First-principles data

Q: What does PET-MAD-S 1.6 (machine-learned potential) give for Zr3Ge4 (space group Cmcm)?
A: The unit cell volume (Z = 4) is 525.8 Å³.